Simulation summary

| Formula | Symmetry | Theory | Unit-cell volume [Å³] | Number of formula units Z |
|---|---|---|---|---|
| Sn3Ge2O10 | P21/c | r2SCAN | 323.4 | 2 |